Simulation summary

| Compound | Symmetry | Functional | Result |
|---|---|---|---|
| Mg3CuIn | C2/m | r2SCAN | nearest neighbours (Mg–Cu) 2.62 Å; nearest neighbours (Cu–In) 2.73 Å |
| YMoN3 | C2/c | G0W0 with spin-orbit coupling | calculated band gap 3.08 eV |
| Y2Cr2S5 | Pbca | r²SCAN+rVV10 | formation energy -1.72 eV/atom |
| BiMg2O2(AsO4) | Cmcm | r²SCAN shifted to the HSE06 gap | onset of direct absorption at 1 per μm 4.93 eV; calculated onset above band gap 0.08 eV; onset of direct absorption at 10 per μm 5.43 eV; direct absorption at 589 nm 0.00 per μm; efficiency of an ideal solar cell 0.5 μm thick by direct absorption 0.0 % |
| Ba4O3 | R-3m | isotropic Eliashberg theory in r²SCAN | superconducting temperature by isotropic Eliashberg theory 0.1 K |
| Mg3CdSe4 | P-43m | r²SCAN+rVV10 and r²SCAN | mean longitudinal polar phonon 35 meV |
| Li2Sr2BrCl5 | P1 | PBEsol | lowest optical phonon at the zone centre (negative if imaginary) 69.58 cm⁻¹; mean electronic relative permittivity 3.025; long-wavelength refractive index (mean over directions) 1.739 |
| HgBeTe2 | Cm | r²SCAN+rVV10 | elastic constant (C46) 6.4 GPa |